Computed values

r²SCAN predicts that TiZn4 (space group Imma) has a cell volume (20 atoms) of 291.4 Å³ and a volume per atom of 14.57 Å³. r²SCAN+D3(BJ)-ATM predicts that Zr<sub>3</sub>Mo<sub>3</sub>C<sub>2</sub>N<sub>4</sub> (space group P-3m1) has a volume of the conventional unit cell of 138.8 Å³ and a number of atoms in the cell of 12. GGA-PBE predicts that Yb<sub>2</sub>Pt (space group Pa-3) has a unit cell volume of 340.8 Å³, a number of atoms in the cell of 12 and a volume per atom of 28.40 Å³. MACE-MPA-0 (machine-learned potential) gives GdNi<sub>3</sub>B (space group Pm-3m) a conventional cell volume of 65.83 Å³ and a number of formula units Z of 1. GGA-PBE gives LiCuInGaO<sub>4</sub> (space group P3m1) a conventional cell volume of 101.3 Å³ and a number of formula units Z of 1. revPBE+D3(BJ) gives K<sub>4</sub>CdP<sub>2</sub> (space group R-3m) a volume of the unit cell (hexagonal axes, 21 atoms) of 732.7 Å³. r²SCAN+D4 gives CuGaBr<sub>2</sub>Cl<sub>2</sub> (space group C2) a unit-cell volume of 317.0 Å³ and a number of formula units Z of 2. rev-vdW-DF2 gives Sn<sub>4</sub>Ge<sub>4</sub>SSe<sub>5</sub>Te<sub>2</sub> (space group Pm) a unit cell volume (16 atoms) of 421.2 Å³. r²SCAN gives Lu<sub>4</sub>Ir<sub>2</sub>AgAuC<sub>2</sub> (space group I4/mmm) a conventional cell volume (Z = 2) of 360.7 Å³. GGA-PBEsol gives LiMgN (space group F-43m) a cell volume (Z = 4) of 122.4 Å³ and a volume per atom of 10.20 Å³. r²SCAN+rVV10 predicts that SnRu<sub>2</sub>Se<sub>4</sub> (space group P6<sub>3</sub>/mmc) has a volume of the unit cell of 288.0 Å³ and a number of formula units Z of 2. r²SCAN predicts that TlCu<sub>3</sub>Te<sub>3</sub> (space group Cmcm) has a unit-cell volume (Z = 4) of 755.2 Å³. r²SCAN predicts that Zn<sub>2</sub>Pt<sub>3</sub>O<sub>8</sub> (space group C2/m) has a unit cell volume (26 atoms) of 300.6 Å³ and a volume per atom of 11.56 Å³. LDA predicts that Ga<sub>4</sub>SbBi<sub>3</sub> (space group P-43m) has a unit cell volume of 238.4 Å³, a number of atoms in the cell of 8 and a volume per atom of 29.79 Å³. GGA-PBE gives ZrTaCN (space group R3m) a unit cell volume (hexagonal axes, Z = 3) of 140.9 Å³. PET-OMAD-S (machine-learned potential) predicts that Ag<sub>2</sub>CdSnSe<sub>4</sub> (space group I-42m) has a cell volume V of 434.9 Å³ and a number of formula units Z of 2.